Calculated properties

Compound & Symmetry & experiment & Functional & Result \\
\hline
layered perovskite strontium pyroniobate & Cmc21 & band gap = 3.9 eV (layered perovskite) & HSE & theoretical minimum direct band gap 4.356 eV \\
L12 FePt3 & - & ordered moment = 3.3 μB (Cu3Au type, for Fe, atomically ordered, neutron diffraction) & HSE06+D3 & Fe spin moment 3.83 μB; Pt spin moment 0.57 μB \\